Simulation summary

- GaAlO3 (space group R-3, no. 148): r²SCAN shear modulus 127 GPa, Young's modulus 325 GPa
- Mg4ZrPd5 (space group P4/mmm, no. 123): r²SCAN resistivity times mean free path along worst axis 15.7 ×10⁻¹⁶ Ω m²
- TlGeS2 (space group Pnma, no. 62): r²SCAN+rVV10 electron density of states mass 1.1 m_e, effective density of conduction states at 300 K 3.1e+19 per cm³, distance to the next conduction band 0.00 eV, hole mass 0.64 m_e, hole density of states mass 1.2 m_e, effective density of valence states at 300 K 3.1e+19 per cm³
- C10H6CuN4NiS4 (space group P4_2/mmc, no. 131): r²SCAN+rVV10 mean Bader basin volume (Cu) 10.9 Å³, mean Bader basin volume (Ni) 15.9 Å³, mean Bader basin volume (C) 10.5 Å³, mean Bader basin volume (N) 12.0 Å³, mean Bader basin volume (H) 6.1 Å³, mean Bader basin volume (S) 27.0 Å³